MACE-MPA-0 (machine-learned potential) run on TiTa₂O₆ in P4₂/mnm finished: conventional cell volume (Z = 2) = 209.6 Å³
r²SCAN run on antiperovskite PdFe₃N finished: cell volume = 56.90 Å³, number of formula units Z = 1
SevenNet-l3i5 (machine-learned potential) run on AgZrS2 in R3m finished: unit-cell volume (hexagonal axes, 12 atoms) = 234.9 Å³, volume per atom = 19.58 Å³
PBE run on KLaHf2O6 in Pmm2 finished: volume of the unit cell = 141.1 Å³, number of atoms in the cell = 10, volume per atom = 14.11 Å³
PBEsol run on In₂ZnCu₂Se₄S in Cm finished: conventional cell volume = 460.2 Å³, number of formula units Z = 2
MACE-MPA-0 (machine-learned potential) run on AlZnNi₆C₂ in P4/mmm finished: volume of the conventional unit cell = 106.3 Å³, number of formula units Z = 1
r²SCAN run on Fe₅TcHf₆ in Immm finished: unit cell volume = 374.2 Å³, number of formula units Z = 2
PBEsol run on CaMgTe₂ in P4/mmm finished: volume of the conventional unit cell = 115.0 Å³, number of formula units Z = 1, volume per atom = 28.75 Å³
r²SCAN run on Zn₄MgSSe₄ in I4̄m2 finished: conventional cell volume = 454.2 Å³, number of atoms in the cell = 20, volume per atom = 22.71 Å³
r2SCAN+rVV10 run on GaBe₄AsTe₄ in R3m finished: cell volume (hexagonal axes, Z = 3) = 673.2 Å³
r²SCAN run on GaPdLaCa in F4̄3m finished: conventional cell volume (Z = 4) = 391.3 Å³
r²SCAN run on ReBaN₃ in C2/c finished: cell volume V = 754.0 Å³, number of formula units Z = 8
r2SCAN+rVV10 run on PtTi₃N in I4/mcm finished: volume of the conventional unit cell (20 atoms) = 270.2 Å³, volume per atom = 13.51 Å³
PET-OMat-S (machine-learned potential) run on Al₃Co₂Ni in P4/mmm finished: unit cell volume (Z = 1) = 70.55 Å³
r²SCAN run on Tl₂Cu₂SiGeSe₈ in C2 finished: cell volume = 733.6 Å³, number of atoms in the cell = 28
r²SCAN run on TaNiIr2 in Cmcm finished: volume of the conventional unit cell = 450.2 Å³, number of atoms in the cell = 32